Compound; Space group; Method; Remark; Result
HfMoO5; #6; CHGNet 0.3.0 (machine-learned potential); -; cell volume V (7 atoms) 99.09 Å³
LaIrZn; P-6m2; GAM; doubtful: it relaxed to a cell whose proportions differ from the given one's by over 8%; unit-cell volume (3 atoms) 68.01 Å³